Computed values

We ran DFT-LDA on Sr₂AuAs (R3m, rhombohedral) and found that its conventional cell volume (hexagonal axes, 12 atoms) is 362.1 Å³. We ran r2SCAN meta-GGA on CaRhAl₄Si₂ (P4/mmm, tetragonal) and found that its conventional cell volume (Z = 1) is 142.2 Å³. When alpha-quartz germanium(IV) oxide (P3₂21, trigonal) is calculated with r2SCAN meta-GGA, the conventional cell volume (Z = 3) is 122.5 Å³ and the volume per atom is 13.61 Å³. When ordered Ga₀.₄Al₀.₆P (Cm, monoclinic) is calculated with r2SCAN meta-GGA, the conventional cell volume (20 atoms) is 407.8 Å³. We ran DFT (PBEsol) on Pb₃Hg₃SeTe₂S₃ (Cm, monoclinic) and found that its conventional cell volume is 707.0 Å³, its number of formula units Z is 2 and its volume per atom is 29.46 Å³. When ScNbGe (I4/mmm, tetragonal) is calculated with DFT (PBEsol), the conventional cell volume (12 atoms) is 219.8 Å³. When HfSi₅C₆ (R3, rhombohedral) is calculated with MS1, the conventional cell volume (hexagonal axes) is 402.4 Å³ and the number of formula units Z is 3. When rock-salt lead monotelluride is calculated with GFN1-xTB (tight binding), the conventional cell volume is 241.3 Å³ and the number of formula units Z is 4. We ran DFT (PBEsol) on Ga₄SbP₃ (P4̄3m, cubic) and found that its conventional cell volume is 176.2 Å³ and its number of formula units Z is 1. We ran r2SCAN+U on K₂PuI₄Cl₂ (C2/m, monoclinic) and found that its conventional cell volume (Z = 2) is 722.3 Å³ and its volume per atom is 40.13 Å³. When Sc₂Fe₂Ge₃ (Cmcm, orthorhombic) is calculated with r2SCAN meta-GGA, the conventional cell volume (Z = 4) is 463.8 Å³ and the volume per atom is 16.57 Å³. We ran r2SCAN+D4 on LuSBr (Pmmn, orthorhombic) and found that its conventional cell volume (6 atoms) is 169.3 Å³. When Zr3Nb2Ge3 (P63/mcm) is calculated with r2SCAN meta-GGA, the conventional cell volume is 297.6 Å³ and the number of formula units Z is 2. When CaPtO₃ (P6₃22, hexagonal) is calculated with HSE06 hybrid DFT, the conventional cell volume (Z = 2) is 137.7 Å³. We ran r2SCAN+rVV10 on Pb3CdS4 (Amm2) and found that its conventional cell volume is 396.2 Å³ and its number of formula units Z is 2. When ordered Sn₀.₅Ge₀.₅Pb₅ (P3m1, trigonal) is calculated with DFT (PBEsol), the conventional cell volume is 468.4 Å³ and the number of atoms in the cell is 12.